{"compound": "ordered Zr0.5Ti0.5Co", "space_group": "#225", "system": "-0.8% (111) biaxial strain", "method": "PBEsol+DMFT", "electronic heat capacity coefficient γ [mJ/(mol K²)]": 10.408}
{"compound": "BaZnAs2", "space_group": "Cmcm", "method": "r2SCAN+rVV10", "energy above hull [meV/atom]": 89, "cohesive energy [eV/atom]": 3.32, "states at Fermi level [per eV per atom]": 0.24, "unenhanced Sommerfeld coefficient [mJ/(mol K²)]": 2.24, "density [g/cm³]": 6.08}
{"compound": "ZnSbF7", "space_group": "#74", "method": "r2SCAN", "isochoric heat capacity (50 K) [J/(mol K)]": 51.3, "isochoric heat capacity (100 K) [J/(mol K)]": 99.9, "isochoric heat capacity (200 K) [J/(mol K)]": 155.7, "isochoric heat capacity (298 K) [J/(mol K)]": 183.6, "isochoric heat capacity (600 K) [J/(mol K)]": 211.5, "isochoric heat capacity (1000 K) [J/(mol K)]": 219.6}
{"compound": "Hf-Ni-Sn compound Hf2NiSn", "space_group": "#11", "method": "r2SCAN", "energy above hull [meV/atom]": 140, "cohesive energy [eV/atom]": 5.56, "states at Fermi level [per eV per atom]": 0.61, "unenhanced Sommerfeld coefficient [mJ/(mol K²)]": 5.76, "density [g/cm³]": 11.41, "formation energy with spin-orbit coupling [eV/atom]": -0.405}
{"compound": "calcium rhodium silicide (Ca3Rh3Si2)", "space_group": "#62", "method": "r2SCAN", "energy above hull [meV/atom]": 17, "cohesive energy [eV/atom]": 4.80, "states at Fermi level [per eV per atom]": 0.46, "unenhanced Sommerfeld coefficient [mJ/(mol K²)]": 8.56, "density [g/cm³]": 5.09}
{"compound": "Sc2InSi", "space_group": "P21/m", "method": "r2SCAN", "energy above hull [meV/atom]": 106, "cohesive energy [eV/atom]": 4.39, "states at Fermi level [per eV per atom]": 0.65, "unenhanced Sommerfeld coefficient [mJ/(mol K²)]": 6.16, "density [g/cm³]": 4.56}
{"compound": "cadmium beryllium telluride (CdBe4Te5)", "space_group": "#119", "method": "r2SCAN+rVV10", "vibrational entropy (50 K) [J/(mol K)]": 44, "vibrational entropy (100 K) [J/(mol K)]": 115, "vibrational entropy (200 K) [J/(mol K)]": 225, "vibrational entropy (298 K) [J/(mol K)]": 306, "vibrational entropy (600 K) [J/(mol K)]": 466, "vibrational entropy (1000 K) [J/(mol K)]": 591}
{"compound": "Ta3MoC4", "space_group": "Pm-3m", "method": "PBEsol+DMFT", "electronic heat capacity coefficient γ [mJ/(mol K²)]": 8.552}